Computed values

Hg(NO3)I in Pnma
functional: r2SCAN+rVV10
phonon cutoff frequency: 1423 cm^-1
frequency of the highest longitudinal optical (LO) mode at the Γ point: 1419 cm^-1

K6Na3AlSb4 in P63/mmc
functional: r2SCAN+rVV10
phonon cutoff frequency: 335 cm^-1
mean vibrational frequency: 114 cm^-1
Debye temperature Θ_D based on the mean phonon frequency ⟨ω⟩: 218 K
maximum phonon gap: 127 cm^-1
zero-point vibrational energy (ZPVE): 21.2 meV/atom
c_V(298 K): 0.414 J/g·K